DFT results

KLiTe (P4/nmm) was studied in PET-OMat-S (machine-learned potential), where its directionally averaged lattice thermal conductivity κL at 300 K equals 1.868 W/mK, its phonon thermal conductivity κph in the plane normal to c at 300 K equals 2.223 W/mK, its c-axis phonon thermal conductivity κph at T = 300 K equals 1.159 W/mK and its average lattice thermal conductivity of the isotopically pure crystal at 300 K equals 1.922 W/mK.
Within PET-MAD-S 1.6+D3(BJ) (machine-learned potential), antifluorite Li2S (Fm-3m, cubic) is found to have a directionally averaged lattice thermal conductivity κL at 300 K of 17.63 W/mK and an average lattice thermal conductivity of the isotopically pure crystal at 300 K of 18.60 W/mK.
In experiments on Mg2SiO4 (forsterite, Pnma) at ambient pressure, the thermal conductivity is 4.8 W/(m K) (298 K, average of literature measurements, mostly 20-35 C). Mg2SiO4 (Fd-3m, cubic) (at 7.5 gigapascals) was studied in PET-MAD-S 1.6 (machine-learned potential), where its directionally averaged lattice thermal conductivity κL at 300 K equals 47.05 W/mK and its average lattice thermal conductivity of the isotopically pure crystal at 300 K equals 48.86 W/mK.
InAl3As4 (P-43m) was studied in PET-MAD-S 1.6 (machine-learned potential), where its directionally averaged lattice thermal conductivity κL at 300 K equals 28.17 W/mK and its average lattice thermal conductivity of the isotopically pure crystal at 300 K equals 28.24 W/mK.